- RuCoTaSc [P4mm]: DFT (r2SCAN) unit cell volume 62.52 Å³, number of formula units Z 1, volume per atom 15.63 Å³
- LiZrIrSn [F-43m]: DFT (r2SCAN) unit cell volume (16 atoms) 269.2 Å³
- Mo3CAs [Cmcm]: DFT (r2SCAN) unit cell volume 272.9 Å³, number of atoms in the cell 20
- SnGeS2Se2 [Pm]: PET-OMAD-S+D3(BJ) (machine-learned potential) unit cell volume 124.6 Å³, number of formula units Z 1, volume per atom 20.76 Å³
- Ta3VC4 [Pmmm]: PET-OMAD-S (machine-learned potential) unit cell volume 83.81 Å³, number of atoms in the cell 8
- Zn2SnMg2Te5 [I-4m2]: PET-MAD-S 1.6 (machine-learned potential) unit cell volume 673.3 Å³, number of formula units Z 2, volume per atom 33.66 Å³
- RuCo2Ir12 [I4/m]: DFT (PBEsol) unit cell volume (30 atoms) 407.2 Å³, volume per atom 13.57 Å³
- GaBa6N [R-3]: DFT (r2SCAN) unit cell volume (hexagonal axes) 1101 Å³, number of formula units Z 3, volume per atom 45.87 Å³
- CuPt6Y [P4/mmm]: DFT (r2SCAN) unit cell volume (8 atoms) 126.8 Å³
- AlScCO [R-3m]: DFT (r2SCAN) unit cell volume (hexagonal axes) 278.2 Å³, number of formula units Z 6, volume per atom 11.59 Å³
- InZnLaMg [F-43m]: r2SCAN+SOC unit cell volume (Z = 4) 392.0 Å³
- WAsO5 [Pnma]: PET-MAD-S 1.6 (machine-learned potential) unit cell volume (28 atoms) 424.1 Å³
- spinel Co3O4: revPBE unit cell volume (56 atoms) 543.8 Å³, volume per atom 9.710 Å³
- CaSiP2 [I-42d]: DFT (r2SCAN) unit cell volume 346.4 Å³, number of formula units Z 4
- Ga4P3As [R3m]: DFT (PBEsol) unit cell volume (hexagonal axes) 496.8 Å³, number of formula units Z 3
- Al4GaPAs4 [R3m]: HSE12 unit cell volume (hexagonal axes) 669.6 Å³, number of atoms in the cell 30